First-principles data

sanbornite (BaSi$_{2}$O$_{5}$) (carriers: electrons) was studied in HSE06 with spin-orbit coupling where it matters, at 300 K, where its electron density-of-states effective mass (HSE06) equals 0.48 m₀.
Within HSE06 with spin-orbit coupling where it matters, at 300 K, CaGa2Si2As4 in R-3m (carriers: electrons) is found to have an electron density-of-states effective mass (HSE06) of 0.65 m₀.
Within HSE06 with spin-orbit coupling where it matters, at 300 K, tetragonal ordered ZnGe$_{0.5}$Si$_{0.5}$P$_{2}$ in I-4, no. 82 (carriers: electrons) is found to have an electron density-of-states effective mass (HSE06) of 0.69 m₀.
Within HSE06 hybrid DFT, Ge-I is found to have an electron density-of-states effective mass (HSE06) of 0.57 m₀, an n-type Fermi surface complexity factor N$_{v}$*K* from HSE06 of 9.8, a HSE06 electron effective mass along the lightest direction of 0.12 m₀, a HSE06 conduction-band effective mass in the heavy-mass direction of 0.12 m₀, a min[E$_{CB2}$(k) − E$_{CB1}$(k)] for k near the CBM (HSE06) of 2.18 eV and an assured n-type complexity factor calculated with the HSE06 hybrid functional of 1.